Calculated properties

Compound; Symmetry; Theory; Result
monoclinic NaTlCuCl6; #5; HSE06 hybrid DFT; "calculated least direct gap 3.04 eV; calculated band gap with spin-orbit coupling 2.97 eV"
triclinic RuSi4P4; #1; HSE06 hybrid DFT; calculated least direct gap 2.43 eV